Calculated properties

| crystal | symmetry | method | remark | result |
|---|---|---|---|---|
| Pb9Sb8S21 | No. 15 | GGA-PBEsol | - | cell volume V (152 atoms) 3778 Å³ |
| WF3 | No. 221 | HSE06 hybrid DFT | - | unit cell volume 68.84 Å³; number of formula units Z 1; volume per atom 17.21 Å³ |
| Sn2GeSi | No. 25 | BLYP | - | unit cell volume 124.1 Å³; number of formula units Z 1 |
| AgIn | P-6m2 | r2SCAN meta-GGA | - | conventional cell volume 41.15 Å³; number of formula units Z 1 |
| Rh4CoSrP2 | No. 71 | GGA-PBEsol | - | unit cell volume (Z = 2) 237.1 Å³; volume per atom 14.82 Å³ |
| InScSb2Se6 | No. 6 | HSE06+D3(BJ) | - | unit cell volume 249.2 Å³; number of formula units Z 1; volume per atom 24.92 Å³ |
| GaAl2In3N6 | No. 12 | HISS | - | unit cell volume 247.6 Å³; number of formula units Z 2; volume per atom 10.32 Å³ |
| CaSrBa2O4 | No. 123 | DFT-LDA | - | unit cell volume 143.1 Å³; number of atoms in the cell 8 |
| zinc blende InSb | No. 216 | r²SCAN+rVV10 | - | unit cell volume 277.4 Å³; number of atoms in the cell 8 |
| CaF2-type NiSi2 | - | GFN1-xTB (tight binding) | - | volume of the unit cell (12 atoms) 179.6 Å³ |
| Ti6CON | No. 102 | N12 | - | unit-cell volume (18 atoms) 218.3 Å³ |
| NpIr2 | R-3m | DFT-LDA | - | volume of the conventional unit cell (hexagonal axes, Z = 6) 303.1 Å³; volume per atom 16.84 Å³ |
| defect chalcopyrite Al2CdTe4 | - | SevenNet-l3i5 (machine-learned potential) | - | unit-cell volume (14 atoms) 474.9 Å³ |
| Ta3Pd2S6 | P63/mmc | r2SCAN meta-GGA | - | cell volume V (Z = 6) 1207 Å³ |
| Al7MgBa2 | No. 115 | OFR2 | - | unit cell volume (Z = 1) 238.3 Å³ |
| OsNb2B2 | No. 128 | r2SCAN meta-GGA | - | cell volume V 238.8 Å³; number of formula units Z 4; volume per atom 11.94 Å³ |
| tungstenite (WS2) | No. 194 | rev-vdW-DF2 | - | unit cell volume (6 atoms) 107.9 Å³ |
| La3Li | No. 221 | GGA-PBE | - | unit-cell volume (4 atoms) 134.0 Å³; volume per atom 33.49 Å³ |
| Mo3Ta5 | No. 123 | GGA-PBEsol | doubtful: it relaxed to a cell whose proportions differ from the given one's by over 8% | cell volume (Z = 1) 133.0 Å³ |
| GaSb-I | - | MS2 | - | cell volume 228.2 Å³; number of formula units Z 4; volume per atom 28.52 Å³ |
| Mg4VO5 | R-3m | r²SCAN+U | - | unit-cell volume (hexagonal axes, 60 atoms) 566.4 Å³ |
| Cd3S2Se | No. 164 | DFT-LDA | - | unit cell volume 120.3 Å³; number of atoms in the cell 6 |
| CdMg3 | No. 194 | RPBE | - | conventional cell volume 182.4 Å³; number of atoms in the cell 8 |
| HfOI | No. 59 | r²SCAN+rVV10 | - | conventional cell volume 138.6 Å³; number of formula units Z 2 |